K2H2Te [#15] | r2SCAN | min. optical phonon freq. at Γ (imag. as negative) -30.50 1/cm
Co3ReHf2 [#194] | PET-OMat-S (machine-learned potential) | min. optical phonon freq. at Γ (imag. as negative) 59.80 1/cm
SnGe3Si8 [#156] | GFN1-xTB (tight binding) | min. optical phonon freq. at Γ (imag. as negative) 33.11 1/cm
CsPdO6I [P312] | PBEsol | min. optical phonon freq. at Γ (imag. as negative) 51.90 1/cm | average ε∞ 4.416 | orientationally averaged refractive index in the long-wavelength limit 2.102
W3Te4 [#176], lattice parameters set to Nb3Te4 values | PBEsol | min. optical phonon freq. at Γ (imag. as negative) 45.81 1/cm
HgBa2O2Br2 [#12], uniaxial strain ε = +2.4% along [001] | r2SCAN+D4 | min. optical phonon freq. at Γ (imag. as negative) 62.60 1/cm | average ε∞ 3.622 | orientationally averaged refractive index in the long-wavelength limit 1.903
Rb4I3BrF4 [#38], uniaxial strain ε = +1.5% along [001] | PBEsol | min. optical phonon freq. at Γ (imag. as negative) 29.24 1/cm | average ε∞ 3.033 | orientationally averaged refractive index in the long-wavelength limit 1.742
SnNi3 [#139], -3% isotropic strain within the (110) plane | WC | min. optical phonon freq. at Γ (imag. as negative) 150.4 1/cm
Ge5SSeTe3 [Cm] | PET-MAD-S 1.6 (machine-learned potential) | min. optical phonon freq. at Γ (imag. as negative) 40.73 1/cm
CuIrHf2 [#225] | PBEsol | min. optical phonon freq. at Γ (imag. as negative) 74.73 1/cm
Ta2Se [P4/nmm], -2.4% uniaxial strain along [110] | rVV10 | min. optical phonon freq. at Γ (imag. as negative) 41.98 1/cm
GaZnBa [#44] | PBEsol | min. optical phonon freq. at Γ (imag. as negative) 58.48 1/cm | λ 0.841 | 300 K electron mean free path 2.608 nm
Al3Pd2Y [#191], -1.5% isotropic strain within the (10-10) plane | PET-OMat-S (machine-learned potential) | min. optical phonon freq. at Γ (imag. as negative) 95.26 1/cm
TiAl3-type Ga3Nb, uniaxial strain ε = +0.8% along [001] | PBEsol | min. optical phonon freq. at Γ (imag. as negative) 84.90 1/cm | 300 K lattice-scattering resistivity in the basal plane 24.89 μΩ-cm | c-axis ρe-ph at 300 K 24.17 μΩ-cm | λ 0.127 | 300 K electron mean free path 24.82 nm
MnPtNi4 [Cmmm], +1.5% uniaxial strain along [100], other dimensions held | PBEsol | min. optical phonon freq. at Γ (imag. as negative) 138.0 1/cm
TiSn2S2Se4 [#156] | PET-OMAD-S+D3(BJ) (machine-learned potential) | min. optical phonon freq. at Γ (imag. as negative) 28.68 1/cm
AlCrH6 [#148] | PBEsol | min. optical phonon freq. at Γ (imag. as negative) 222.5 1/cm
Zn3PCl2I [#6] | MACE-MPA-0+D3(BJ) (machine-learned potential) | min. optical phonon freq. at Γ (imag. as negative) 46.18 1/cm
HfLu2N3 [#164] | HSE06 | min. optical phonon freq. at Γ (imag. as negative) 101.9 1/cm
NiSe2 (nickel diselenide) [#164], +2.4% isotropic strain within the (0001) plane | rVV10 | min. optical phonon freq. at Γ (imag. as negative) 105.3 1/cm
Rb3OI [#221] | PET-MAD-S 1.6 (machine-learned potential) | min. optical phonon freq. at Γ (imag. as negative) 37.65 1/cm
SnPt3Ge2 [P6/mmm], on the lattice of SnCo3Ge2 | PET-OMat-S (machine-learned potential) | min. optical phonon freq. at Γ (imag. as negative) -95.13 1/cm
Al2GaSb3 [#36] | PBEsol | min. optical phonon freq. at Γ (imag. as negative) 40.93 1/cm | mean κ_lat (T = 300 K) 23.69 W/mK | orientation-averaged phonon thermal conductivity at 300 K for isotopically pure material 24.06 W/mK
In3Al3N2As4 [P3m1] | HSE06 | min. optical phonon freq. at Γ (imag. as negative) -65.78 1/cm